{"formula": "Tl2Pd3Se4", "sg": "Fmmm", "xc": "derived from perturbation theory for the dielectric response (r2SCAN)", "largest principal refractive index": 4.10, "⟨Z*⟩(Pd) [e]": 0.43}
{"formula": "HfS2", "sg": "Pa-3", "xc": "derived from perturbation theory for the dielectric response (r2SCAN)", "largest principal refractive index": 3.33, "maximum principal value of the hafnium Born effective charge tensor [e]": 7.49}
{"formula": "LaBiTe3", "sg": "C2/m", "xc": "derived from perturbation theory for the dielectric response (r2SCAN)", "largest principal refractive index": 3.76, "⟨Z*⟩(Bi) [e]": 4.54}
{"formula": "α-GeSe", "sg": "Pnma", "xc": "derived from perturbation theory for the dielectric response (r2SCAN)", "largest principal refractive index": 3.67, "⟨Z*⟩(Ge) [e]": 2.59}
{"formula": "AlVO2F4", "sg": "Pc", "xc": "derived from perturbation theory for the dielectric response (r2SCAN)", "largest principal refractive index": 1.97, "maximum principal value of the vanadium Born effective charge tensor [e]": 6.86}
{"formula": "ZrNI", "sg": "Cc", "xc": "derived from perturbation theory for the dielectric response (r2SCAN)", "largest principal refractive index": 2.56, "maximum principal value of the zirconium Born effective charge tensor [e]": 7.13}
{"formula": "Ca2PdTe", "sg": "R-3m", "xc": "derived from perturbation theory for the dielectric response (r2SCAN)", "largest principal refractive index": 3.68, "⟨Z*⟩(Pd) [e]": -1.63}
{"formula": "TlSe-type TlInSe2", "xc": "derived from perturbation theory for the dielectric response (r2SCAN)", "largest principal refractive index": 3.00, "⟨Z*⟩(In) [e]": 2.85}
{"formula": "Hf3Cl10", "sg": "P-1", "xc": "derived from perturbation theory for the dielectric response (r2SCAN)", "largest principal refractive index": 2.54, "maximum principal value of the hafnium Born effective charge tensor [e]": 7.59}
{"formula": "ScBiPo3", "sg": "C2/m", "xc": "derived from perturbation theory for the dielectric response (r2SCAN)", "largest principal refractive index": 4.75, "⟨Z*⟩(Bi) [e]": 5.22}
{"formula": "LiTaOCl4", "sg": "C2/m", "xc": "derived from perturbation theory for the dielectric response (r2SCAN)", "largest principal refractive index": 2.05, "maximum principal value of the tantalum Born effective charge tensor [e]": 10.32}
{"formula": "TaOI3", "sg": "C2/m", "xc": "derived from perturbation theory for the dielectric response (r2SCAN)", "largest principal refractive index": 2.50, "maximum principal value of the tantalum Born effective charge tensor [e]": 9.56}
{"formula": "MoO3", "sg": "C2", "xc": "derived from perturbation theory for the dielectric response (r2SCAN)", "largest principal refractive index": 2.67, "maximum principal value of the molybdenum Born effective charge tensor [e]": 10.75}
{"formula": "Bi2SnTe4", "sg": "R-3m", "xc": "derived from perturbation theory for the dielectric response (r2SCAN)", "largest principal refractive index": 5.73, "⟨Z*⟩(Bi) [e]": 6.74}
{"formula": "ZrV2O6F2", "sg": "P-3m1", "xc": "derived from perturbation theory for the dielectric response (r2SCAN)", "largest principal refractive index": 2.02, "maximum principal value of the zirconium Born effective charge tensor [e]": 8.25}
{"formula": "ZrOF2·2H2O", "sg": "Pnnm", "xc": "derived from perturbation theory for the dielectric response (r2SCAN)", "largest principal refractive index": 1.86, "maximum principal value of the zirconium Born effective charge tensor [e]": 7.99}
{"formula": "α-ZrNCl", "sg": "Pmmn", "xc": "derived from perturbation theory for the dielectric response (r2SCAN)", "largest principal refractive index": 2.41, "maximum principal value of the zirconium Born effective charge tensor [e]": 6.27}
{"formula": "PdAsP", "sg": "Cc", "xc": "derived from perturbation theory for the dielectric response (r2SCAN)", "largest principal refractive index": 4.67, "⟨Z*⟩(Pd) [e]": -1.60}